First-principles data

r2SCAN+rVV10 gives orthorhombic RbInTeSe in Fmmm, orthorhombic a unit cell volume (32 atoms) of 1060 Å³.
PBEsol+D3 predicts that cubic Ca₆SnGeO₂ in Fm-3m, cubic has a unit cell volume of 829.1 Å³ and a number of atoms in the cell of 40.
DFT (r2SCAN) gives Ru3Al2Sn in P-3m1 a unit cell volume of 85.97 Å³ and a number of formula units Z of 1.
SevenNet-0 (machine-learned potential) predicts that tetragonal TbY₂O₄Cl in P4/mmm, tetragonal has a unit cell volume (Z = 1) of 138.0 Å³ and a volume per atom of 17.25 Å³.